BiRhSe (P21/c, #14) by HSE06 -> calculated electronic band gap 0.00 eV
ordered ZnSn0.5Ge0.5As2 (Pc, #7), (2+2) SL by evGW@r2SCAN (remark: doubtful: a label or description may not fit the structure that was computed) -> calculated electronic band gap 0.78 eV
Cs2HfCl4F2 (C2/m, #12) by HSE06 -> calculated electronic band gap 5.71 eV
NH4Li2Be2F7 (Pnma, #62) by HSE06 -> calculated electronic band gap 9.62 eV
ordered Sc0.8Ga0.2N (I4/m, #87) by r²SCAN -> calculated electronic band gap 0.96 eV
ordered Sn0.625Si0.375 (P-4m2, #115), under +2.25% shear between [110] and [001] by r²SCAN -> calculated electronic band gap 0.00 eV
ordered KBr0.5Cl0.5 (Cmmm, #65) by HSE06 -> calculated electronic band gap 5.45 eV
KNH2 (P21/m) by GW (G0W0 from r2SCAN) -> calculated electronic band gap 5.13 eV